Q: What does vdW-DF-cx give for As1 Cu3 S3 (R3c, rhombohedral)?
A: The volume of the conventional unit cell (hexagonal axes) is 726.5 Å³, the number of atoms in the cell is 42 and the volume per atom is 17.30 Å³.

Q: What does DFT-LDA give for Mg1 Te2 Zn1 (P-31m, trigonal)?
A: The volume of the conventional unit cell is 291.2 Å³ and the number of formula units Z is 3.

Q: What does DFT (PBEsol) give for SiO2 (silicon(IV) oxide) (P6222, hexagonal)?
A: The volume of the conventional unit cell is 126.2 Å³, the number of atoms in the cell is 9 and the volume per atom is 14.02 Å³.

Task: estimate the r2SCAN meta-GGA result for Hf3N2S (R3m).
Answer: volume of the conventional unit cell (hexagonal axes, Z = 3) 241.9 Å³

Task: estimate the r2SCAN meta-GGA result for C1 Ge4 Sn1 (Cm, monoclinic).
Answer: volume of the conventional unit cell (Z = 2) 244.4 Å³

Q: What does DFT (PBEsol) give for As3 Y1 Zn3 (P63/mmc, hexagonal)?
A: The volume of the conventional unit cell is 291.2 Å³ and the number of formula units Z is 2.

Q: What does r2SCAN meta-GGA give for TaNbN2 (Imm2)?
A: The volume of the conventional unit cell (16 atoms) is 173.1 Å³ and the volume per atom is 10.82 Å³.

Q: What does r2SCAN meta-GGA give for B1 Eu1 H2 Rh4 (Cmmm, orthorhombic)?
A: The volume of the conventional unit cell (Z = 4) is 395.8 Å³ and the volume per atom is 12.37 Å³.

Q: What does BEEF-vdW give for Hf2NbRu2Cu (P4mm)?
A: The volume of the conventional unit cell (6 atoms) is 100.1 Å³ and the volume per atom is 16.68 Å³.

Task: estimate the PET-MAD-S 1.6+D3(BJ) (machine-learned potential) result for As4 Si3 (P31c, trigonal).
Answer: volume of the conventional unit cell (28 atoms) 639.6 Å³

Q: What does r2SCAN+rVV10 give for F6 Hg1 Ir1 (R-3, rhombohedral)?
A: The volume of the conventional unit cell (hexagonal axes) is 330.0 Å³, the number of atoms in the cell is 24 and the volume per atom is 13.75 Å³.

Q: What does r2SCAN meta-GGA give for KY4Th3As6Te2 (R-3m)?
A: The volume of the conventional unit cell (hexagonal axes) is 1343 Å³ and the number of atoms in the cell is 48.

Q: What does r2SCAN+U give for Fe1 O6 Ti2 (Fddd, orthorhombic)?
A: The volume of the conventional unit cell (72 atoms) is 817.2 Å³ and the volume per atom is 11.35 Å³.

Task: estimate the PET-OMat-S (machine-learned potential) result for O6 Sr2 U1 Zn1 (Fm-3m, cubic).
Answer: volume of the conventional unit cell (40 atoms) 577.6 Å³

Task: estimate the PET-MAD-S 1.6 (machine-learned potential) result for K2CdThTe4 (P2/m).
Answer: volume of the conventional unit cell (8 atoms) 290.2 Å³

Task: estimate the r2SCAN+rVV10 result for Bi1 F1 Te1 (P3m1, trigonal).
Answer: volume of the conventional unit cell 74.10 Å³ and number of formula units Z 1

Q: What does PET-OMat-S (machine-learned potential) give for K2PtS2 (Immm)?
A: The volume of the conventional unit cell is 249.9 Å³, the number of atoms in the cell is 10 and the volume per atom is 24.99 Å³.

Q: What does PET-OMat-S (machine-learned potential) give for InBSb2 (R3m)?
A: The volume of the conventional unit cell (hexagonal axes) is 311.6 Å³, the number of formula units Z is 3 and the volume per atom is 25.96 Å³.

Q: What does DFT (PBEsol) give for Cd1 Co2 Nd1 (Pmma, orthorhombic)?
A: The volume of the conventional unit cell (8 atoms) is 141.2 Å³ and the volume per atom is 17.65 Å³.

Q: What does PET-OMAD-S (machine-learned potential) give for Mg1 Sr1 (Pm-3m, cubic)?
A: The volume of the conventional unit cell (2 atoms) is 70.14 Å³ and the volume per atom is 35.07 Å³.

Q: What does BEEF-vdW give for Al1 Ge1 Nd1 (I41md, tetragonal)?
A: The volume of the conventional unit cell (12 atoms) is 270.2 Å³ and the volume per atom is 22.52 Å³.

Task: estimate the r2SCAN meta-GGA result for O12 Te3 W1 (R-3, rhombohedral).
Answer: volume of the conventional unit cell (hexagonal axes) 564.8 Å³ and number of atoms in the cell 48

Task: estimate the rigid-ion Morse (force field) result for O6 Si1 Sn1 Zn2 (R3, rhombohedral).
Answer: volume of the conventional unit cell (hexagonal axes, 30 atoms) 303.8 Å³

Q: What does DFT (PBEsol) give for Cd1 Pb2 Te3 (C2, monoclinic)?
A: The volume of the conventional unit cell (Z = 2) is 392.0 Å³ and the volume per atom is 32.66 Å³.